| Formula | Space group | Theory | Result |
|---|---|---|---|
| Y3Ga3Si | Imm2, orthorhombic | r2SCAN meta-GGA | cell volume V (Z = 2) 308.8 Å³ |
| beta-copper(I) chloride | - | DFT (PBE) | cell volume V 80.55 Å³; number of atoms in the cell 4 |
| MgIrRhAl | F-43m, cubic | rev-vdW-DF2 | cell volume V (Z = 4) 223.8 Å³ |
| PdAu2O4 | I41/a | r2SCAN meta-GGA | cell volume V (28 atoms) 354.8 Å³ |
| chalcopyrite magnesium silicon arsenide | - | r2SCAN meta-GGA | cell volume V 374.2 Å³; number of formula units Z 4 |
| TiPdSi2 | Pmn21 | DFT (PBEsol) | cell volume V 112.8 Å³; number of atoms in the cell 8 |
| MnIr3 | I4/mmm, tetragonal | r2SCAN meta-GGA | cell volume V (16 atoms) 222.9 Å³ |
| TaW2 | P2_1/m, monoclinic | DFT (PBEsol) | cell volume V 97.38 Å³; number of formula units Z 2 |